Computed values

Compound, Space group, System, Method, Remark, Result
zirconium titanium telluride Zr₃Ti₃Te₄, Amm2, "+2% uniaxial strain along [100], other dimensions held", HSE06+D3(BJ), doubtful, electronic density of states near the Fermi level (within about 0.2 eV) 0.296 states/eV per atom
Sc5Co4Ni, P4/mmm, -, LDA, -, electronic density of states near the Fermi level (within about 0.2 eV) 0.662 states/eV per atom; max. atomic spin moment m_s 0.000 Bohr magnetons
AgSnBi2Te4, P2/m, at 8 GPa, LDA, -, electronic density of states near the Fermi level (within about 0.2 eV) 0.389 states/eV per atom
cobalt zinc tin silicide Co₂Zn₂SnSi, Amm2, -, r2SCAN-L, -, electronic density of states near the Fermi level (within about 0.2 eV) 0.620 states/eV per atom
Ba₃As₂Si₂, Immm, -, PBEsol, -, electronic density of states near the Fermi level (within about 0.2 eV) 0.599 states/eV per atom
Hf2ZrS4Te2, P-3m1, -, vdW-DF3-opt2, -, electronic density of states near the Fermi level (within about 0.2 eV) 0.259 states/eV per atom
intermetallic ScPdAg, P6₃/mmc, -, HSE12, -, electronic density of states near the Fermi level (within about 0.2 eV) 0.479 states/eV per atom
intermetallic HfIn₂, -, "thin (001)-oriented layer, about 13 Å thick, with Ga for the outermost In", LDA, -, electronic density of states near the Fermi level (within about 0.2 eV) 0.444 states/eV per atom
Ta₄Ge₃Sn, Pm, -, r2SCAN, -, electronic density of states near the Fermi level (within about 0.2 eV) 0.515 states/eV per atom
barium platinum arsenide BaPt₂As, I4̄2d, -3% uniaxial strain along [110], LDA, doubtful, electronic density of states near the Fermi level (within about 0.2 eV) 0.273 states/eV per atom
zirconium sulfide Zr₂S₃, C2/m, "-2.25% uniaxial strain along [100], other dimensions held", PBEsol, -, electronic density of states near the Fermi level (within about 0.2 eV) 0.431 states/eV per atom; E_strained − E_unstrained 5.448 meV atom⁻¹; tension-positive uniaxial stress -3.981 GPa
zirconium titanium nitride ZrTiN₂, C2/m, -, r2SCAN, -, electronic density of states near the Fermi level (within about 0.2 eV) 0.400 states/eV per atom
intermetallic Ir₅RhAl₆, Cmmm, "(010) face, 6.3 Å film", PBEsol, doubtful, electronic density of states near the Fermi level (within about 0.2 eV) 0.448 states/eV per atom
intermetallic Cu₈Ga, I4/mmm, +2% uniaxial strain along [001], WC, -, electronic density of states near the Fermi level (within about 0.2 eV) 0.313 states/eV per atom
neodymium iron cobalt oxide Nd₂FeCoO₆, P4/mmm, -, PBEsol, "doubtful: the cells may be in different spin or electronic states, so their differences needn't come from the stated change", electronic density of states near the Fermi level (within about 0.2 eV) 2.030 states/eV per atom; spin polarisation near the Fermi level 55.81 %
tantalum molybdenum arsenide TaMoAs₂, Imm2, +1% biaxial strain in the (100) plane, rSCAN, -, electronic density of states near the Fermi level (within about 0.2 eV) 0.348 states/eV per atom; mean Fermi speed 4.754 10⁵ m/s; E_strained − E_unstrained 3.175 meV atom⁻¹; average of the two in-plane principal stresses (tension taken as positive) 3.103 GPa
Zr₆N₂O, P3̄1m, -, HSE06, -, electronic density of states near the Fermi level (within about 0.2 eV) 0.534 states/eV per atom
In₄AsSb₃, I222, -, optB88-vdW, -, electronic density of states near the Fermi level (within about 0.2 eV) 0.405 states/eV per atom
vanadium palladium gold sulfide V₂PdAuS₄, P3̄m1, -, r2SCAN, -, electronic density of states near the Fermi level (within about 0.2 eV) 0.409 states/eV per atom
TaRuN, P4/nmm, -, LDA, -, electronic density of states near the Fermi level (within about 0.2 eV) 0.730 states/eV per atom
intermetallic WAl₅, R32, +3.6% uniaxial strain along [1-100], HSE06, -, electronic density of states near the Fermi level (within about 0.2 eV) 0.221 states/eV per atom; E_strained − E_unstrained 9.225 meV atom⁻¹; tension-positive uniaxial stress 5.087 GPa
intermetallic Ag₄Al, Immm, -, AM05, -, electronic density of states near the Fermi level (within about 0.2 eV) 0.243 states/eV per atom
intermetallic AgScInAl, Pmmm, -, HSE06, -, electronic density of states near the Fermi level (within about 0.2 eV) 0.400 states/eV per atom; mean Fermi speed 8.328 10⁵ m/s
intermetallic HfNbSn, I4mm, -, r2SCAN+SOC, -, electronic density of states near the Fermi level (within about 0.2 eV) 0.941 states/eV per atom; mean Fermi speed 2.470 10⁵ m/s
HfNb₄CN₄, R3m, -, r2SCAN, -, electronic density of states near the Fermi level (within about 0.2 eV) 0.382 states/eV per atom
PrAg3Sb2, P-3m1, -, mTASK, -, electronic density of states near the Fermi level (within about 0.2 eV) 0.793 states/eV per atom; spin polarisation near the Fermi level 83.61 %; max. atomic spin moment m_s 2.086 Bohr magnetons
intermetallic RhCuAl₂, Fm3̄m, -, HSE06, -, electronic density of states near the Fermi level (within about 0.2 eV) 0.281 states/eV per atom; mean Fermi speed 10.57 10⁵ m/s; modulus of rigidity (Hill average) 59.01 GPa; VRH Young's modulus 158.3 GPa; elastic stiffness coefficient c11 199.6 GPa; elastic stiffness coefficient c12 150.2 GPa
CaYIr2Ga, Imm2, -, PBEsol, -, "electronic density of states near the Fermi level (within about 0.2 eV) 0.539 states/eV per atom; modulus of rigidity (Hill average) 45.68 GPa; VRH Young's modulus 121.4 GPa; ν_H 0.329; v_L (polycrystal) 4.276 km/s; speed of sound (shear waves, polycrystal) 2.157 km/s"
L12 zirconium trialuminide, Pm3̄m, -, vdW-DF3-opt1, -, electronic density of states near the Fermi level (within about 0.2 eV) 0.461 states/eV per atom; mean Fermi speed 7.056 10⁵ m/s
Pd5CuGa6, Cmmm, "(010) surface, 19.5 Å film", HISS, -, electronic density of states near the Fermi level (within about 0.2 eV) 0.261 states/eV per atom
lanthanum palladium nickel germanide LaPdNiGe₂, P4/nmm, "(100) face, 4.2 Å film", SOGGA, -, electronic density of states near the Fermi level (within about 0.2 eV) 0.774 states/eV per atom
MnP-type tungsten monophosphide, -, -1% biaxial strain in the (010) plane, r2SCAN, -, electronic density of states near the Fermi level (within about 0.2 eV) 0.361 states/eV per atom; E_strained − E_unstrained 4.672 meV atom⁻¹; average of the two in-plane principal stresses (tension taken as positive) -5.147 GPa